Calculated properties

Compound; Space group; Method; Result
hexagonal SrCuSi; P-6m2, hexagonal; DFT (r2SCAN); "distance to the convex hull 36 meV per atom; cohesion energy 3.83 eV per atom; density of states at the Fermi level 0.50 per eV per atom; bare linear specific-heat coefficient γ_b 3.54 mJ/(mol K²); D_calc 4.39 g/cm³"
Sc3IrAu2; P4/mmm; DFT (r2SCAN); "distance to the convex hull 15 meV per atom; cohesion energy 5.28 eV per atom; density of states at the Fermi level 0.60 per eV per atom; bare linear specific-heat coefficient γ_b 8.46 mJ/(mol K²); D_calc 10.84 g/cm³; ΔH_f (incl. SOC) -0.951 eV per atom"